Simulation summary

β-Si3N4 (P63/m), Cd substituting for Si, 1 in 18 / r2SCAN / net μ_spin per cell: 2 μB / largest atomic spin magnetic moment: 0.507 μB
tetragonal SiO2 (I-42d) / G0W0@r²SCAN, before the exciton / computed G₀W₀ quasiparticle gap (excitonic effects neglected): 9.82 eV
MgAuZn2 (I4/mmm) / HSE12 / mean atomic volume: 16 Å^3/atom
TiNb2S6 (P-3m1) / vdW-DF3-opt2 / magnetic moment per atom: 0.0 μB/atom
tetragonal Ta4CoW5 (P4/mmm) / r²SCAN+rVV10 / magnetic moment per atom: 0.2 μB/atom
InVI4 (C2/m) / r²SCAN+U+rVV10 / M_tot (monolayer): 2.29 μB per formula unit / geometric thickness of one layer (without vdW radii): 3.45 Å / strain ε of the layer when freed from the bulk: 0.0 % / layer-to-layer distance in the crystal: 6.75 Å / shortest interlayer contact distance d_min: 4.19 Å
tetragonal Zr4TaRu5 (P4/mmm) / r2SCAN / interband contribution to ε2 at 3 eV: 21 / interband contribution to ε2 at 5 eV: 14
SiGe(110) [F-43m] covered by ZnSnP2(110) [I-42d] / r²SCAN+rVV10 with dielectric-dependent hybrid r²SCAN band edges (remark: not checked against measurements) / band offset VBM(film) − VBM(substrate): -0.64 eV
La3NiAl3Ge2 (P-62m) / BLYP / N(E) within ~0.2 eV of EF: 0.561 states/eV per atom
monoclinic Na7AgPd4Te7Se (Cm) / r²SCAN+rVV10 / bulk elastic modulus: 33 GPa
Nb0.5Mn0.5Rh (P4/mmm), random solid solution / r2SCAN / mean abs. μ_spin in Mn spheres: 3.93 μB / mean abs. μ_spin in Nb spheres: 0.08 μB / mean abs. μ_spin in Rh spheres: 0.11 μB
SrAl2O4 (P21), Mg on Al's site, site 2a at 0.29 0.66 0.81 / r²SCAN with HSE06 band edges / zero-phonon line energy E_ZPL for capture of an electron by the defect with charge 0: 4.56 eV / relaxation energy E_rel (electron capture, initial charge 0): 1.10 eV / average vibrational quantum for electron capture by a centre of charge 0: 61 meV / lower-bound estimate of the Huang–Rhys parameter S for electron trapping in charge state 0: 17.9 / classical CC-diagram barrier to nonradiative electron trapping by a defect of charge 0: 2.74 eV / emission peak energy for radiative electron capture in charge state 0: 3.46 eV
monoclinic Hg3Se2Br2 (C2/m) / SCAN / E_f: -0.4 eV atom⁻¹
monoclinic K4Be3O5 (C2/c) / GW (G0W0@r²SCAN) / computed energy band gap: 6.2 eV
tetragonal Li2LaNpO2Se2 (P4mm) / r2SCAN / cohesive energy per atom: 5.33 eV atom⁻¹ / density: 6.51 g/cm³ / ΔHf (incl. SOC): -2.530 eV atom⁻¹
monoclinic HgMoO4 (C2/c), at 300 K / r2SCAN / κ-weighted median phonon group velocity for transport along the most conductive direction: 1.7 km s⁻¹ / median phonon lifetime (heat-carrying modes, κ_max direction): 10 ps
hexagonal Gd2OSeF2 (P63/m) / r2SCAN / magnetic moment per atom: 0.0 μB/atom
a-HfO2-Al2O3-SiO2 (28.2 mol% SiO2 and 17.6 mol% Al2O3, balance HfO2) / r²SCAN+rVV10 (remark: a learned potential made the glass; this method failed its lab check; its conductivities tend to be low) / 600 K thermal conductivity by the Allen-Feldman (AF) method: 0.931 W m-1 K-1
monoclinic Ba4CdRu3O12 (C2/m) / r²SCAN shifted to the HSE06 gap / computed absorption edge offset above Eg: 0.06 eV / optical absorption edge at 10 μm⁻¹ (direct transitions only): 2.32 eV / ideal solar cell efficiency η (thickness L = 0.5 μm, direct absorption): 24.5 %
triclinic TbPSe4 (P-1) / HSE06 (remark: 4f levels left out) / computed minimum vertical gap between the valence and conduction bands: 2.04 eV
tetragonal Mn5Ge3O12 (I41/a) / r²SCAN+U / magnetic moment per atom: 0.0 μB/atom
orthorhombic YZn4Ga (Cmmm) / PBEsol / N(E) within ~0.2 eV of EF: 0.265 states/eV per atom / shear modulus (VRH average): 49.83 GPa / E_Hill: 125.6 GPa / ν_VRH: 0.261 / speed of sound (longitudinal, polycrystalline): 4.684 km s⁻¹ / transverse sound velocity vt of the polycrystalline aggregate: 2.665 km s⁻¹
monoclinic AgIn (P21/m) / r2SCAN / ε1 at 633 nm: -24 / imaginary dielectric function ε2(633 nm): 21
InSb3 (Amm2) / r²SCAN+rVV10 / electronic density of states N(EF) with SO coupling: 0.27 per eV per atom